Simulation summary

- InCu2GeTe4 (I-42m): r²SCAN+rVV10 unit-cell volume (16 atoms) 469.3 Å³, volume per atom 29.33 Å³
- GaAu4Ba2Si3 (P-4m2): r2SCAN unit-cell volume (Z = 1) 216.1 Å³, volume per atom 21.61 Å³
- hexagonal Laves phase MoBe2: HSE06 unit-cell volume (Z = 4) 122.7 Å³
- Br2Cl5I (P1): HSE06+D3 unit-cell volume (Z = 1) 251.4 Å³
- orthorhombic NiTiSi (Pnma): r2SCAN unit-cell volume (12 atoms) 155.5 Å³, volume per atom 12.96 Å³
- NiTiSb (P6_3mc): r²SCAN+rVV10 unit-cell volume 202.0 Å³, number of formula units Z 4, volume per atom 16.83 Å³
- Mg6InBi5 (P-1): PET-MAD-S 1.6 (machine-learned potential) unit-cell volume (12 atoms) 331.0 Å³, volume per atom 27.58 Å³
- NiPt7Sn8 (P-3m1): PBEsol unit-cell volume (16 atoms) 314.6 Å³